{"compound": "RuNb3S6", "space_group": "P6322", "system": "(10-10) surface, ending in half a plane of Nb2S4 over RuNb2S4", "method": "r²SCAN", "surface energy per unit area [J/m2]": 1.54}
{"compound": "La10PbS16", "space_group": "P-4, No. 81", "system": "(1 2 1) facet", "method": "r²SCAN", "surface energy per unit area [J/m2]": 0.68}
{"compound": "TaPd2", "space_group": "I4/mmm", "system": "(001) surface, 16.7 Å film", "method": "GGA-PBEsol", "surface energy per unit area [J/m2]": 2.31}
{"compound": "ordered CrSeI0.5Br0.5", "space_group": "Pm, No. 6", "system": "(0 1 0) facet", "method": "r2SCAN+rVV10", "surface energy per unit area [J/m2]": 0.76}
{"compound": "ordered CuI0.75Br0.25", "space_group": "Pm, No. 6", "system": "(1 0 -1) facet", "method": "r²SCAN", "surface energy per unit area [J/m2]": 0.06}
{"compound": "ordered ZnSnAs0.5P1.5", "space_group": "C2, No. 5", "system": "(2 0 1) facet", "method": "r²SCAN", "surface energy per unit area [J/m2]": 0.84}
{"compound": "CuO20V8", "space_group": "Pmm2, No. 25", "system": "(0 0 1) facet", "method": "r²SCAN", "remark": "perhaps lowered by a distortion", "surface energy per unit area [J/m2]": 0.24}
{"compound": "Na2O4PTl", "space_group": "I-42m, No. 121", "system": "(1 0 0) facet, t_film = 8.4 Å", "method": "MACE-MPA-0 (machine-learned potential)", "surface energy per unit area [J/m2]": 0.54}